1. Ca$_3$Ag$_3$AsP$_2$ (P$\bar{6}$, No. 174): PBEsol unit cell volume 176.7 Å³, number of formula units Z 1, volume per atom 19.64 Å³
2. double perovskite Ba$_2$ScNbO$_6$: PET-OMat-S (machine-learned potential) volume of the unit cell 578.7 Å³, number of atoms in the cell 40
3. Ba$_3$Li$_2$Zn (P4/mmm, No. 123): HSE06 volume of the conventional unit cell 245.1 Å³, number of atoms in the cell 6
4. Cu3Al5 (Pmm2): PBE unit cell volume 115.5 Å³, number of atoms in the cell 8
5. Pt$_6$Zn$_2$N (P4/mmm, No. 123): HSE06 cell volume V (9 atoms) 129.8 Å³
6. ordered Sr$_{0.5}$Ca$_{0.5}$AuSi (P$\bar{3}$m1, No. 164): OFR2 unit cell volume (6 atoms) 136.8 Å³
7. MgHg$_2$Zn$_5$Se$_8$ (P3m1, No. 156): r2SCAN unit cell volume 396.1 Å³, number of formula units Z 1
8. Pt (R$\bar{3}$m, No. 166): r2SCAN volume of the conventional unit cell (hexagonal axes) 138.2 Å³, number of atoms in the cell 9, volume per atom 15.35 Å³